We ran HSE03 on a (100)-oriented orthorhombic RbBa$_2$TaO$_5$ surface [Immm] (6.1 Å slab) and found that its computed bandgap energy is 2.87 eV.
We ran hybrid DFT (HSE06) on AgNpCl6 [R-3] and found that its computed bandgap energy is 1.66 eV.
When tetragonal BaAu$_2$InBi [I$\bar{4}$m2] is calculated with r2SCAN+rVV10, the computed bandgap energy is 0.00 eV.
We ran hybrid DFT (HSE06) on orthorhombic K$_2$CaH$_3$F [Immm] and found that its computed bandgap energy is 4.43 eV.
We ran hybrid DFT (HSE06) on rhombohedral Cu$_3$NbTe$_3$Se [R3m] and found that its computed bandgap energy is 1.47 eV.
We ran hybrid DFT (HSE06) on RbBeTiTe3 [P21/m] and found that its computed bandgap energy is 0.81 eV.
When a random alloy of Ni$_x$Cu$_{1-x}$Nb$_2$O$_6$ (x = 0.083) [Pbcn] is calculated with hybrid DFT (HSE06), the computed bandgap energy is 3.44 eV.
We ran hybrid DFT (HSE06) on monoclinic C$_{14}$H$_{12}$BClN$_2$O$_2$ [C2/m] and found that its computed bandgap energy is 3.71 eV.